Computed values

At the rev-vdW-DF2 level, Zr₂BI₂ in R3̄m shows a total magnetic moment of 0.00 μB/formula unit.
According to r2SCAN+D3(BJ), Ti₃V₂WRh₃Ga₃ in Imm2 (remark: another spin order may be lower) has a total magnetic moment of 7.62 μB/formula unit.
According to r2SCAN+U+rVV10, RbMnAsCl₆ in P312 has a total magnetic moment of 0.00 μB/formula unit.
According to GGA-PBE, TiTa₂B₆ (titanium tantalum boride) in P6/mmm has a total magnetic moment of 0.00 μB/formula unit.
At the r²SCAN level, CaCuN in P42/mmc shows a total magnetic moment of 0.00 μB/formula unit.
At the r2SCAN+rVV10 level, Sc2Pd in Fd-3m shows a total magnetic moment of 0.00 μB/formula unit.
At the GGA-PBEsol level, BaMnFeAs₂ (barium manganese iron arsenide) in I4̄m2 (remark: doubtful) shows a total magnetic moment of 1.20 μB/formula unit.
At the r2SCAN+U+rVV10 level, K2FeBr4 in I-42m (remark: the magnetic order is undecided) shows a total magnetic moment of 4.00 μB/formula unit.
According to PBE+U, MgCdMn₂O₄ (magnesium cadmium manganese oxide) in Cmmm has a total magnetic moment of 0.00 μB/formula unit.
According to r2SCAN+rVV10, La2NiI in P63/mmc has a total magnetic moment of 0.00 μB/formula unit.
At the GGA-PBEsol level, strontium pyroantimonate (Sr₂Sb₂O₇) in Fd3̄m shows a total magnetic moment of 0.00 μB/formula unit.
At the DFT-LDA level, CdMnS₂ (cadmium manganese sulfide) in Cm shows a total magnetic moment of 0.00 μB/formula unit.
At the PBE+U level, AgPdVF₆ (silver palladium vanadium fluoride) in P31c shows a total magnetic moment of 0.00 μB/formula unit.
At the HSE level, ZnIn2Te4 in I-4 shows a total magnetic moment of 0.00 μB/formula unit.
At the r2SCAN+rVV10 level, Mo₄O₄(PO₄)₅ in Cc (remark: the magnetic order is undecided) shows a total magnetic moment of 1.00 μB/formula unit.
At the r2SCAN+rVV10 level, intermetallic NbNiGa in F4̄3m shows a total magnetic moment of 0.00 μB/formula unit.
According to r²SCAN, Ba24Zr3TcO31F in P4mm has a total magnetic moment of 2.00 μB/formula unit.
At the WC level, MnCo5Ni2 in I4/mmm (remark: another spin order may be lower) shows a total magnetic moment of 12.26 μB/formula unit.
At the r2SCAN+rVV10 level, BaCdTe2 in I-42d shows a total magnetic moment of 0.00 μB/formula unit.
At the r²SCAN level, copper(II) hydroxyfluoride (Cu(OH)F) in P2₁/c shows a total magnetic moment of 0.00 μB/formula unit.
According to r2SCAN+rVV10, Cu₂CdSiTe₃Se in Cm has a total magnetic moment of 0.00 μB/formula unit.
At the r²SCAN level, ZnGaPS in R3m shows a total magnetic moment of 0.00 μB/formula unit.
At the r²SCAN level, Ba₃CaRh₂O₈ (barium calcium rhodium oxide) in P3̄m1 (remark: another spin order may be lower) shows a total magnetic moment of 2.00 μB/formula unit.
At the r²SCAN level, Lu₅Co₂B₆ (lutetium cobalt boride) in R3̄m shows a total magnetic moment of 0.00 μB/formula unit.